DFT results

r2SCAN gives Zr3Au2Cd (P4/mmm) an out-of-plane (c-axis) ρλ product of 13.07 10⁻¹⁶ Ω m².

r2SCAN predicts that Ta2GeSi3 (P4mm) has an out-of-plane (c-axis) ρλ product of 17.17 10⁻¹⁶ Ω m².

PBEsol predicts that Ti2MoZn3 (P4/mmm) has an out-of-plane (c-axis) ρλ product of 15.94 10⁻¹⁶ Ω m².

PBEsol predicts that HfNb2 (P-6m2) has an out-of-plane (c-axis) ρλ product of 10.40 10⁻¹⁶ Ω m².